DFT results

BaCaNi3 [P3m1] by r2SCAN+rVV10 → exfoliation energy (E_exf) 50.2 meV/Å^2, E_exf per atom 143 meV/atom, monolayer DOS at EF 0.79 per eV per atom, work function difference ΔΦ between the two faces of the monolayer 0.35 eV, net magnetic moment of the monolayer 1.12 μB per formula unit
Ti5S6 [P-3m1] by r2SCAN+rVV10 → exfoliation energy (E_exf) 27.3 meV/Å^2, exfoliation energy excluding the vdW contribution 6.6 meV/Å^2
GeTe [Pnma] by r2SCAN+rVV10 → exfoliation energy (E_exf) 24.4 meV/Å^2, exfoliation energy excluding the vdW contribution 9.8 meV/Å^2
Sr2GaO3Br [P4/nmm] by r2SCAN+rVV10 → exfoliation energy (E_exf) 19.0 meV/Å^2, E_exf per atom 20 meV/atom, ionization potential of the 2D sheet 6.87 eV, χ (monolayer) 3.79 eV
KNbOBr4 [C2] by r2SCAN+rVV10 → exfoliation energy (E_exf) 13.8 meV/Å^2, E_exf per atom 60 meV/atom, ionization potential of the 2D sheet 7.40 eV, χ (monolayer) 5.37 eV
Co2SeS3 [P-3m1] by r2SCAN+rVV10 → exfoliation energy (E_exf) 40.6 meV/Å^2, E_exf per atom 130 meV/atom, E_exf (unrelaxed layer) 51.9 meV/Å^2, monolayer DOS at EF 0.65 per eV per atom, monolayer work function 6.05 eV